First-principles data

r²SCAN with HSE06 band edges gives the point defect S_O in alpha-ZnP₂O₆ (site 8f at 0.12 0.07 0.66) (remark: further charges may be stable) a transition level below conduction band (+3/+2) of 7.07 eV, a transition level above valence band (+2/+1) of 1.37 eV, a transition level below conduction band (+2/+1) of 5.71 eV, a transition level above valence band (+1/0) of 1.68 eV and a transition level below conduction band (+1/0) of 5.40 eV. r²SCAN with HSE06 band edges predicts that Gd on Cu's site in Cu2HfSe3 (space group C2/m) (site 4i at 0.29 0 0.56) (remark: 4f levels left out) has a transition level below conduction band (+2/+1) of 0.23 eV, a transition level above valence band (+1/0) of 1.21 eV and a transition level below conduction band (+1/0) of 0.06 eV. r²SCAN with HSE06 band edges gives the point defect F_O in rock-salt SrO (remark: further charges may be stable) a transition level below conduction band (+1/0) of 0.02 eV. r²SCAN+rVV10 with HSE06 band edges predicts that the point defect V_S in AlPS₄ (space group P4̄2c) has a transition level below conduction band (+1/0) of 2.91 eV and a transition level above valence band (0/-2) of 2.65 eV. hybrid DFT (HSE06) predicts that Ba vacancy in Ba2SrSeO6 (space group Fm-3m) has a transition level below conduction band (+2/+1) of 4.03 eV. hybrid DFT (HSE06) predicts that Ta vacancy in Sr3Ta6Si4O26 (space group P-62m) has a transition level below conduction band (+3/+2) of 4.02 eV, a transition level above valence band (0/-5) of 2.31 eV and a transition level below conduction band (0/-5) of 2.40 eV. r²SCAN with HSE06 band edges gives the point defect Nᵢ in SnMgN₂ (space group I4̄2d) a transition level below conduction band (+2/+1) of 1.59 eV, a transition level above valence band (+1/0) of 1.83 eV and a transition level below conduction band (+1/0) of 0.35 eV. r²SCAN with HSE06 band edges gives the point defect Nb_Te in Nb₂Ba₄TeO₁₂ (space group R3m) a transition level below conduction band (+1/-1) of 3.72 eV. r²SCAN with HSE06 band edges gives the point defect Znᵢ in ZnNaPO₄ (space group P2₁/c) (remark: further charges may be stable) a transition level below conduction band (+2/+1) of 2.60 eV, a transition level above valence band (+1/0) of 3.38 eV and a transition level below conduction band (+1/0) of 2.49 eV. hybrid DFT (HSE06) gives the point defect In_Cd in CdAg₂SiSe₄ (space group I4̄2m) a transition level below conduction band (+1/0) of 0.02 eV. r²SCAN with HSE06 band edges predicts that the point defect Siᵢ in Si₅O₂₅P₆ (space group R3̄) has a transition level below conduction band (+4/+2) of 7.38 eV, a transition level above valence band (+2/0) of 3.98 eV, a transition level below conduction band (+2/0) of 3.87 eV, a transition level above valence band (0/-1) of 5.99 eV and a transition level below conduction band (0/-1) of 1.85 eV. r²SCAN with HSE06 band edges predicts that the point defect Hᵢ in c-In₂O₃ has a transition level below conduction band (+1/0) of 0.03 eV.